Task: estimate the r2SCAN+rVV10 result for Sc$_{3}$Te$_{3}$Se (space group No. 214).
Answer: average Bader volume per Sc atom 11.7 Å³, average Bader volume per Te atom 39.3 Å³ and average Bader volume per Se atom 31.0 Å³

Task: estimate the r2SCAN result for MnSn2S4 (space group Cmmm).
Answer: average Bader volume per Mn atom 11.2 Å³, average Bader volume per Sn atom 18.1 Å³ and average Bader volume per S atom 27.4 Å³

Task: estimate the r2SCAN result for Y$_{3}$Mg$_{3}$Pd$_{2}$Au (space group No. 189).
Answer: average Bader volume per Y atom 17.4 Å³, average Bader volume per Mg atom 8.0 Å³, average Bader volume per Pd atom 38.5 Å³ and average Bader volume per Au atom 44.4 Å³

Task: estimate the r2SCAN+rVV10 result for K$_{2}$SnSb$_{2}$Se$_{6}$ (space group No. 147).
Answer: average Bader volume per K atom 22.1 Å³, average Bader volume per Sn atom 16.9 Å³, average Bader volume per Sb atom 25.6 Å³ and average Bader volume per Se atom 36.6 Å³

Q: What does r2SCAN give for LaAu$_{3}$Al$_{7}$ (space group No. 167)?
A: The average Bader volume per La atom is 21.0 Å³, the average Bader volume per Au atom is 35.2 Å³ and the average Bader volume per Al atom is 11.0 Å³.

Q: What does r2SCAN give for Ag$_{5}$Al$_{4}$ (space group No. 12)?
A: The average Bader volume per Ag atom is 19.6 Å³ and the average Bader volume per Al atom is 12.4 Å³.

Q: What does r2SCAN give for La$_{2}$Au$_{4}$GeSi$_{3}$ (space group No. 115)?
A: The average Bader volume per La atom is 21.6 Å³, the average Bader volume per Au atom is 23.5 Å³, the average Bader volume per Ge atom is 16.9 Å³ and the average Bader volume per Si atom is 15.6 Å³.

Q: What does r2SCAN give for La$_{2}$Pd$_{2}$In (space group No. 127)?
A: The average Bader volume per La atom is 22.4 Å³, the average Bader volume per Pd atom is 25.0 Å³ and the average Bader volume per In atom is 29.4 Å³.